Simulation summary

Formula	Space group	Theory	L*	CIE 1976 a* coordinate	b*	Chroma in the CIE L*a*b* colour space
cubic HfZrMoCu	F-43m	r²SCAN	82	-2	15	15